With optB86b-vdW, we obtain for LaPdCd2 (Cmcm, orthorhombic) a volume of the conventional unit cell (16 atoms) of 366.1 Å³.